DFT results

BaAu₂SnSe₄ (space group I222, #23) by r²SCAN and r²SCAN+rVV10 → max. EO coefficient rij 5.02 pm/V, maximum electro-optic figure of merit n³r 89.6 pm/V, largest n³r divided by the dielectric constant along the field 6.49 pm/V
CuAlTeSe (space group Cc, #9) by r2SCAN → max. EO coefficient rij 2.77 pm/V, maximum electro-optic figure of merit n³r 60.5 pm/V, largest n³r divided by the dielectric constant along the field 6.17 pm/V
Ba₂AlSbSe₅ (space group Cmc2₁, #36) by r²SCAN and r²SCAN+rVV10 → max. EO coefficient rij 63.2 pm/V, maximum electro-optic figure of merit n³r 1222 pm/V, largest n³r divided by the dielectric constant along the field 12.5 pm/V
ZnS (space group P3m1, #156) by r2SCAN → max. EO coefficient rij 2.03 pm/V, maximum electro-optic figure of merit n³r 25.8 pm/V, largest n³r divided by the dielectric constant along the field 2.99 pm/V
Ag₂BeSnS₄ (space group I4̄, #82) by r2SCAN → max. EO coefficient rij 5.85 pm/V, maximum electro-optic figure of merit n³r 101 pm/V, largest n³r divided by the dielectric constant along the field 10.6 pm/V
ZnSnAsP (space group I2₁2₁2₁, #24) by r2SCAN → max. EO coefficient rij 3.50 pm/V, maximum electro-optic figure of merit n³r 144 pm/V, largest n³r divided by the dielectric constant along the field 10.2 pm/V
ordered Sr₀.₅Ca₀.₅MoO₄ (space group I4̄m2, #119) by r2SCAN → max. EO coefficient rij 1.14 pm/V, maximum electro-optic figure of merit n³r 5.92 pm/V, largest n³r divided by the dielectric constant along the field 0.56 pm/V
Rb₂TiSi₆O₁₅ (space group Cc, #9) by r2SCAN → max. EO coefficient rij 1.02 pm/V, maximum electro-optic figure of merit n³r 4.33 pm/V, largest n³r divided by the dielectric constant along the field 0.58 pm/V
wurtzite GaAs (space group P6₃mc, #186) by r2SCAN → max. EO coefficient rij 2.74 pm/V, maximum electro-optic figure of merit n³r 105 pm/V, largest n³r divided by the dielectric constant along the field 7.82 pm/V